DFT results

Formula & Symmetry & Functional & Result \\
\hline
tetragonal SRO & I4/mcm & PBE & conventional cell volume 247.7 Å³; number of atoms in the cell 20 \\
Ni2SnTi & Fm-3m & r2SCAN+D3 & unit cell volume 219.5 Å³; number of atoms in the cell 16 \\